Calculations on Mg2Co5SiB2 (P4/mbm) with r2SCAN yield a unit cell volume of 203.2 Å³ and a number of atoms in the cell of 20.
With r2SCAN, we obtain for BaGa₂GeMn (P4/mmm) a unit cell volume of 110.5 Å³, a number of formula units Z of 1 and a volume per atom of 22.10 Å³.
With r2SCAN, we obtain for Ca₃MgN (Pm-3m) a unit cell volume of 124.9 Å³, a number of atoms in the cell of 5 and a volume per atom of 24.99 Å³.
Calculations on K2NiHgH6 (Fm-3m) with r²SCAN+rVV10 yield a unit cell volume (40 atoms) of 525.6 Å³.
With r²SCAN+rVV10, we obtain for Ag₃Bi₂K₃ (R-3m) a unit cell volume (hexagonal axes) of 744.2 Å³, a number of formula units Z of 3 and a volume per atom of 31.01 Å³.
Calculations on Hf₂Rh (I4/mcm) with PBE yield a unit cell volume of 236.3 Å³ and a number of formula units Z of 4.
Calculations on Ga4AlP5 (I-4m2) with PBEsol yield a unit cell volume of 403.7 Å³ and a number of formula units Z of 2.
With r²SCAN+rVV10, we obtain for Ni₃P₄W (P6₃/mmc) a unit cell volume (16 atoms) of 204.3 Å³ and a volume per atom of 12.77 Å³.
With MACE-MPA-0 (machine-learned potential), we obtain for InGaAl2P4 (Cm) a unit cell volume of 355.0 Å³ and a number of formula units Z of 2.
Calculations on AuCu₄La (F-43m) with vdW-DF3-opt1 yield a unit cell volume (24 atoms) of 371.9 Å³.
With PET-OMat-S (machine-learned potential), we obtain for In₂Se₄Sn (I-4m2) a unit cell volume of 384.7 Å³, a number of formula units Z of 2 and a volume per atom of 27.48 Å³.
With vdW-DF2, we obtain for aragonite-type CO₃Sr a unit cell volume of 274.4 Å³ and a number of formula units Z of 4.
With r²SCAN+rVV10, we obtain for BaGeO₈P₂ (P-3) a unit cell volume of 149.0 Å³ and a number of formula units Z of 1.
With PBE+U, we obtain for B₃Ca₄GdO₁₀ (Cm) a unit cell volume (Z = 2) of 462.2 Å³.
Calculations on Au₅Cl₄F (I4/mmm) with r2SCAN yield a unit cell volume (Z = 2) of 553.0 Å³ and a volume per atom of 27.65 Å³.
Calculations on fluorite H₂Hf (Fm-3m) with rSCAN yield a unit cell volume (12 atoms) of 104.0 Å³.
Calculations on Ba₂Ge₃In₄Zn (P-4m2) with r2SCAN yield a unit cell volume (10 atoms) of 267.4 Å³ and a volume per atom of 26.74 Å³.
With PBEsol, we obtain for AlC₂PV₄ (P-6m2) a unit cell volume (8 atoms) of 89.99 Å³.
With PBE, we obtain for Ag₂GaInTe₄ (Ama2) a unit cell volume (32 atoms) of 1077 Å³.
With HSEsol, we obtain for Cu₂Ga₂MoO₁₆W₃ (P1) a unit cell volume of 254.2 Å³, a number of formula units Z of 1 and a volume per atom of 10.59 Å³.
With PBE+U, we obtain for Li2MnCrF7 (Imma) a unit cell volume of 566.7 Å³, a number of formula units Z of 4 and a volume per atom of 12.88 Å³.
Calculations on CdInSbS (Cm) with HSE06 yield a unit cell volume of 243.9 Å³ and a number of atoms in the cell of 8.
With PBEsol, we obtain for F₆O₄PbZr₃ (Fm-3m) a unit cell volume of 1295 Å³ and a number of formula units Z of 8.
Calculations on AuSe (C2/m) with HSEsol yield a unit cell volume (Z = 4) of 191.3 Å³.
Calculations on Ir₃La₂PdSn₄ (P-4m2) with r2SCAN yield a unit cell volume (Z = 1) of 222.2 Å³.
With PBEsol, we obtain for O₈Si₂SnTi (Pmmm) a unit cell volume of 116.2 Å³ and a number of formula units Z of 1.
Calculations on Ge₂Ru₆SnZr₃ (Immm) with PET-OMat-S (machine-learned potential) yield a unit cell volume (24 atoms) of 383.3 Å³.
Calculations on F₆RbScZn (F-43m) with r2SCAN yield a unit cell volume of 539.6 Å³, a number of formula units Z of 4 and a volume per atom of 14.99 Å³.
With r2SCAN, we obtain for delafossite CoPdO2 (R-3m) a unit cell volume (hexagonal axes) of 122.8 Å³, a number of formula units Z of 3 and a volume per atom of 10.23 Å³.
Calculations on Hf4Mn3Co (P2/m) with r2SCAN yield a unit cell volume of 138.4 Å³ and a number of formula units Z of 1.
Calculations on As₃Nb₂P (Cm) with PBEsol yield a unit cell volume of 205.5 Å³ and a number of formula units Z of 2.
Calculations on η-MgZn2 (P63/mmc) with r²SCAN+rVV10 yield a unit cell volume of 190.0 Å³ and a number of atoms in the cell of 12.